CaMgSi (space group Pnma) / DFT (PBEsol) / shear modulus μ: 42 GPa / Young's modulus E: 99 GPa
monoclinic PaLaRa₂O₆ (space group C2/m, No. 12) / r2SCAN meta-GGA / number of electrons in occupied 5f states per Pa atom: 1.5 / band center ε_5f − E_VBM of occupied Pa states: -1.42 eV / number of electrons in occupied 2p states per O atom: 4.9 / band center ε_2p − E_VBM of occupied O states: -1.58 eV
tetragonal aluminum orthotantalate (space group I4₁md, No. 109), N at the O position (N(O)), site 8b at 0 0.19 0.76, in the growth that favours it most / r²SCAN with HSE06 band edges (remark: further charges may be stable) / formation energy at the VBM for charge state 0: 2.59 eV / formation energy at the VBM for charge state -1: 4.21 eV
orthorhombic PdSrBaF₆ (space group Aea2, No. 41) / HSE06 hybrid DFT / calculated energy band gap: 4.01 eV